Computed values

Within r²SCAN, Zr8VSn2 (space group Immm) is found to have a shear modulus of 44.1 GPa, a Young's modulus of 115 GPa, a Poisson ratio of 0.30, a density of 6.94 g/cm³, a hydrostatic bulk modulus of 96.7 GPa and a universal anisotropy index of 0.26.